DFT results

crystal & method & remark & vibrational thermal conductivity at 300 K [W/(m K)] \\
\hline
amorphous B$_{35}$Co$_{65}$ & r²SCAN & a learned potential made the glass; this method failed its lab check & 0.90 \\
amorphous B$_{20}$Fe$_{75}$Zr$_{5}$ & r²SCAN & a learned potential made the glass; this method failed its lab check & 0.86 \\
amorphous Co$_{68}$Ta$_{20}$W$_{12}$ & r²SCAN & a learned potential made the glass; some cells are partly ordered; this method failed its lab check & 0.57 \\
amorphous Co$_{17}$Fe$_{65}$Nb$_{13}$Zr$_{5}$ & r²SCAN & a learned potential made the glass; some cells are partly ordered; this method failed its lab check & 0.85 \\
amorphous B$_{15}$Fe$_{72}$W$_{13}$ & r²SCAN & a learned potential made the glass; this method failed its lab check & 0.70 \\
amorphous B$_{13}$Fe$_{76}$Zr$_{11}$ & r²SCAN & a learned potential made the glass; this method failed its lab check & 0.86 \\
amorphous B$_{24}$Fe$_{66}$Ta$_{10}$ & r²SCAN & a learned potential made the glass; this method failed its lab check & 0.65 \\